Computed values

Calculations on TiNb2CN2 (I4/mmm) with MACE-MPA-0 (machine-learned potential) yield a unit cell volume of 127.9 Å³, a number of atoms in the cell of 12 and a volume per atom of 10.66 Å³.